Calculated properties

an estimate of Ce³⁺'s light (r2SCAN+U ΔSCF and a learned potential's force constants, scaled to measurement) run on Ba4H6Lu3NaO6 [P21/c] finished: estimated Ce³⁺ 5d→4f emission energy = 0.93 eV
an estimate of Ce³⁺'s light (r2SCAN+U ΔSCF and a learned potential's force constants, scaled to measurement) run on FLiN8Si4Sr4 [P4nc] finished: estimated Ce³⁺ 5d→4f emission energy = 2.15 eV
an estimate of Ce³⁺'s light (r2SCAN+U ΔSCF and a learned potential's force constants, scaled to measurement) run on cubic monocalcium silicate perovskite [Pm-3m] finished: estimated Ce³⁺ 5d→4f emission energy = 4.02 eV